Simulation summary

| formula | symmetry | theory | result |
|---|---|---|---|
| Mg2Ag7Zn2 | Imm2 | r²SCAN | unit cell volume 379.9 Å³; number of formula units Z 2; volume per atom 17.27 Å³ |
| rhombohedral TiBaO3 | - | PBE | volume of the unit cell (hexagonal axes, Z = 3) 205.2 Å³ |